DFT results

With r2SCAN+rVV10, we obtain for RbKPtP2 (space group Cmcm) an electrons per atom (filled shells, Rb 4p) of 6.0, a band centre from the valence band top (filled shells, Rb 4p) of -12.60 eV, an electrons per atom (filled shells, K 3p) of 6.0, a band centre from the valence band top (filled shells, K 3p) of -15.55 eV, an electrons per atom (filled shells, Pt 5d) of 9.0 and a band centre from the valence band top (filled shells, Pt 5d) of -3.35 eV.
With evGW@r2SCAN, we obtain for In6AlSb7 (space group R3m) (remark: doubtful: differences from other cells or methods may come from unequal k-meshes, smearings or other settings) a calculated smallest direct gap of 0.664 eV.
With LAK, we obtain for rhombohedral Zn2GeO4 (with r2SCAN cell and atomic positions) a calculated least direct gap of 2.79 eV. When Zn2GeO4 (R-3) is measured, the band gap is 4.9 eV (300 K).
With DFT-r2SCAN, we obtain for CsCuH2 (space group R-3m) an energy above hull of 81 meV/atom, a cohesive energy of 2.44 eV/atom and a density of 4.50 g/cm³.
With DFT-r2SCAN, we obtain for Ni2SbAs (space group Pbcm) a resistivity times mean free path along worst axis of 11.3 ×10⁻¹⁶ Ω m².
With DFT-r2SCAN, we obtain for Ti4AgSi4 (space group C2/m) a field gradient Vzz (Ag) of -2.32 ×10²¹ V/m² and a field gradient's asymmetry (Ag) of 0.12.
Calculations on non-crystalline Ge6S57Se37 with r2SCAN+rVV10 (remark: a learned potential made the glass) yield a density of 2.97 g/cm³.
Calculations on SrLaAuS3 (space group Cmcm) with DFT-HSE06 yield a calculated least direct gap of 2.52 eV, a calculated band gap with spin-orbit coupling of 2.46 eV and a calculated least direct gap with spin-orbit coupling of 2.46 eV.